Computed values

At the PET-OMat-S+D3(BJ) (machine-learned potential) level, α-As2Te3 (C2/m) shows a cell volume V of 551.0 Å³ and a number of formula units Z of 4.
According to PET-OMAD-S (machine-learned potential), NbP (I41md) has a unit cell volume of 124.6 Å³ and a number of formula units Z of 4.
According to PET-OMat-S (machine-learned potential), AuCu2Sn4 (R-3m) has a cell volume V (hexagonal axes) of 461.1 Å³ and a number of atoms in the cell of 21.
According to DFT-r2SCAN, La2Ag2O2TeSe (P4mm) has a volume of the conventional unit cell (8 atoms) of 169.8 Å³.
At the DFT-PBEsol level, GaPt7 (Fm-3m) shows a unit cell volume (Z = 4) of 475.7 Å³.
According to DFT-PBEsol, NiZnS4 (P21/c) has a cell volume V of 186.1 Å³ and a number of atoms in the cell of 12.
According to DFT-r2SCAN, CsSb(AsO4)2 (P-3) has a volume of the unit cell of 204.4 Å³, a number of formula units Z of 1 and a volume per atom of 17.03 Å³.
At the DFT-PBEsol level, In2AlN2Sb (P-3m1) shows a volume of the unit cell (6 atoms) of 92.61 Å³ and a volume per atom of 15.44 Å³.
According to PET-OMat-S (machine-learned potential), RhPt2Ga2 (Cmmm) has a unit-cell volume of 152.5 Å³, a number of atoms in the cell of 10 and a volume per atom of 15.25 Å³.
At the DFT-r2SCAN level, Ba2EuTaO6 (R-3) shows a unit cell volume (hexagonal axes, Z = 3) of 463.8 Å³.
At the DFT-r2SCAN level, Fe13Ge2 (P-1) shows a volume of the unit cell (15 atoms) of 179.2 Å³ and a volume per atom of 11.95 Å³.
At the DFT (LDA) level, ThCr2Si2-type BaRh2As2 shows a volume of the conventional unit cell of 203.8 Å³ and a number of formula units Z of 2.
According to DFT-r2SCAN, Ti2V2SnC3 (P63/mmc) has a conventional cell volume (16 atoms) of 188.6 Å³.
At the revTPSS level, CoGa3 (P42/mnm) shows a cell volume (Z = 4) of 240.6 Å³ and a volume per atom of 15.04 Å³.
At the SOGGA level, NbPdS2 (R-3m) shows a cell volume V (hexagonal axes) of 201.8 Å³ and a number of atoms in the cell of 12.
According to SevenNet-l3i5 (machine-learned potential), CdZnIn4O8 (R3m) has a conventional cell volume (hexagonal axes) of 581.6 Å³ and a number of atoms in the cell of 42.
At the vdW-DF-cx level, CrRuO3 (R3c) (remark: not the ground state) shows a unit cell volume (hexagonal axes, Z = 6) of 294.1 Å³.
At the DFT-r2SCAN level, Tl2LiSbI6 (Fm-3m) shows a unit-cell volume (Z = 4) of 1632 Å³ and a volume per atom of 40.80 Å³.
According to DFT-r2SCAN, Pd8Si (Cmmm) has a volume of the unit cell (18 atoms) of 270.9 Å³.
At the DFT-r2SCAN level, SrB2Se4 (Cccm) shows a unit cell volume (28 atoms) of 638.4 Å³ and a volume per atom of 22.80 Å³.
According to HISS, Ba2SiSe5 (Cm) has a cell volume V of 492.1 Å³, a number of atoms in the cell of 16 and a volume per atom of 30.76 Å³.
At the PET-OMAD-S (machine-learned potential) level, InAl2Sb3 (I-4m2) shows a unit cell volume of 369.8 Å³ and a number of atoms in the cell of 12.
According to PET-OMat-S (machine-learned potential), ZrVC2 (P4/mmm) has a conventional cell volume of 44.47 Å³ and a number of atoms in the cell of 4.
At the DFT-PBEsol level, Ba4Pt4ZnCd3 (Imm2) shows a unit cell volume of 645.8 Å³, a number of formula units Z of 2 and a volume per atom of 26.91 Å³.
At the DFT-r2SCAN level, FeRh4Ir4 (I4/mmm) shows a unit cell volume (18 atoms) of 247.9 Å³ and a volume per atom of 13.77 Å³.
According to r²SCAN+U, Pu2I5 (C2/c) has a volume of the conventional unit cell (28 atoms) of 1088 Å³ and a volume per atom of 38.86 Å³.
According to DFT-r2SCAN, HfSiO4 (I41/amd) has a unit-cell volume of 258.7 Å³ and a number of atoms in the cell of 24.
At the DFT-PBE level, Hf3Zr2N5 (C2/m) shows a unit-cell volume of 237.1 Å³, a number of formula units Z of 2 and a volume per atom of 11.86 Å³.
At the DFT (LDA) level, Nb3Br8 (R-3m) shows a volume of the conventional unit cell (hexagonal axes, 66 atoms) of 1597 Å³.
At the DFT-HSE06 level, GaAl4BP6 (Cm) shows a unit cell volume of 451.6 Å³, a number of atoms in the cell of 24 and a volume per atom of 18.82 Å³.
At the MS-PBEl level, Sn3PtS7Te (R3m) shows a unit cell volume (hexagonal axes, Z = 3) of 896.9 Å³.
At the PET-MAD-S 1.6+D3(BJ) (machine-learned potential) level, C22H10Cl4N2 (P-1) shows a volume of the unit cell of 476.9 Å³, a number of formula units Z of 1 and a volume per atom of 12.55 Å³.